{"compound": "BaYCuFeO5", "space_group": "P4mm, tetragonal", "method": "r2SCAN+U", "percent change of axes for 1 percent of volume (a)": 0.12, "percent change of axes for 1 percent of volume (c)": 0.76}
{"compound": "ZrNbB4", "space_group": "P6/mmm, hexagonal", "method": "r²SCAN", "resistivity rise at 300 K [% per K]": 0.49, "resistivity at 77 K [μΩ cm]": 0.41, "resistivity of 8nm wire along best of three axes at 300 K [μΩ cm]": 16, "current weighted mean free path at 300 K [nm]": 15, "Drude lifetime at 300 K [fs]": 15, "electronic thermal conductivity by Wiedemann Franz at 300 K [W/(m K)]": 110}